{"compound": "tetragonal ordered MgSn0.5Si0.5As2", "space_group": "I-4", "method": "r2SCAN+rVV10", "calculated least direct gap with spin-orbit coupling [eV]": 1.53}
{"compound": "triclinic C16H18Cs2N4O12V2", "space_group": "P-1", "method": "r2SCAN+rVV10", "nearest neighbours (O–H) [Å]": 0.98, "nearest neighbours (C–H) [Å]": 1.08, "nearest neighbours (C–O) [Å]": 1.29, "nearest neighbours (C–N) [Å]": 1.30, "nearest neighbours (C–C) [Å]": 1.38, "nearest neighbours (V–O) [Å]": 1.63}